SevenNet-l3i5 (machine-learned potential) run on monoclinic Co2Ni2IrAl5 (P2/m, #10) finished: unit cell volume = 122.7 Å³, number of formula units Z = 1